Simulation summary

Compound; Space group; Functional; Result
RbLi2InBr6; R-3; r2SCAN+rVV10; "in-plane (ab) electron effective mass 0.88 m₀; electron m* (∥ c) 1.1 m₀"
Rb2CrTiS4; Fddd; r2SCAN+rVV10; "electron m* (∥ c) 1.1 m₀; electron effective mass along the a axis 1.3 m₀; electron effective mass along b 3.0 m₀"
CuNiF4; P21/c; r2SCAN+U; "electron effective mass along the a axis 4.1 m₀; effective electron mass along c* 16 m₀; electron effective mass along b 32 m₀"
LiTl(CO3)2; R-3; DFT (r2SCAN); "in-plane (ab) electron effective mass 0.69 m₀; electron m* (∥ c) 30 m₀"
Sr6MgW4O18; P1; r2SCAN+U; "me* at 4° from b 14 m₀; effective electron mass at 7° to the a direction 21 m₀"
Na2CaGe; Pmmn; DFT (r2SCAN); "electron effective mass along the a axis 0.080 m₀; electron effective mass along b 0.093 m₀; electron m* (∥ c) 0.48 m₀"
RaThP2; R-3m; r2SCAN+rVV10; "in-plane (ab) electron effective mass 0.32 m₀; electron m* (∥ c) 0.27 m₀"
Sc7BBr12; R-3; r2SCAN+rVV10; "in-plane (ab) electron effective mass 3.0 m₀; electron m* (∥ c) 1.5 m₀"